Formula  Space group  System  Method  Remark  Result
tetragonal Cd$_{4}$Te$_{2}$SeS  I$\bar{4}$2m, No. 121  p-type conduction  HSE06+SOC  -  highest power factor over relaxation time (with a coefficient of at least 100 microvolt per K, 300 K) 4.8 ×10¹⁰ W/(m K² s); highest power factor over relaxation time (with a coefficient of at least 100 microvolt per K, 600 K) 21 ×10¹⁰ W/(m K² s)
tetragonal TaMnPd$_{14}$  P4/mmm, No. 123  -  r²SCAN  -  states at the Fermi level per eV per atom of its element (Ta 5d) 0.41; states at the Fermi level per eV per atom of its element (Mn 3d) 0.16; states at the Fermi level per eV per atom of its element (Pd 4d) 0.73
orthorhombic Ti$_{2}$TaMn$_{2}$  Cmcm, No. 63  -  r²SCAN  -  site moments (Ta) -0.09 μB
orthorhombic LaCrN$_{2}$  Cmce, No. 64  -  r²SCAN  -  mean Bader charge (La) 1.79 e; mean Bader charge (Cr) 1.37 e; mean Bader charge (N) -1.58 e
monoclinic Rh$_{4}$GeSb$_{3}$  Pm, No. 6  -  r²SCAN  -  field gradient Vzz (Ge) 10.7 ×10²¹ V/m²; field gradient's asymmetry (Ge) 0.48; quadrupole coupling size (Ge) 50.8 MHz; highest NQR line (Ge) 8.32 MHz
ZrWRh6  P4/mmm  -  r²SCAN  -  volume 14.6 Å³ per atom
amorphous Si$_{0.58}$Ca$_{0.37}$Al$_{0.05}$O$_{0.74}$N$_{0.58}$  -  -  r2SCAN+rVV10  a learned potential made the glass; this method failed its lab check; its conductivities tend to be low  Allen-Feldman thermal conductivity at 300 K 0.914 W/(m K); thermal diffusivity at 300 K 0.448 mm²/s
monoclinic CoNi$_{8}$Cu$_{2}$  C2/m, No. 12  -  r2SCAN+SOC  -  orbital moments (spins along b, Co) 0.075 μB
Y2TaNi9  P4/mmm  -  r²SCAN  -  interband ε2 (3 eV) 25; interband ε2 (5 eV) 6.9
triclinic KH$_{2}$C$_{10}$O$_{8}$S$_{4}$  P$\bar{1}$, No. 2  -  r²SCAN  -  nearest neighbours (H–O) 1.12 Å; nearest neighbours (C–O) 1.22 Å; nearest neighbours (C–C) 1.36 Å; nearest neighbours (C–S) 1.72 Å; nearest neighbours (K–O) 2.70 Å
monoclinic BaAu$_{2}$Si  Pm, No. 6  -  r²SCAN  -  states at Fermi level with spin-orbit coupling 0.22 per eV per atom
Bi(0001) on Ga2O3(100) (β-gallia structure)  -  -  r2SCAN+rVV10  this method failed a lab check: a work of adhesion's change between two substrates  work of separation 0.36 J/m²; work of adhesion (at most twice the metal's surface energy) 0.36 J/m²; contact angle 81 degrees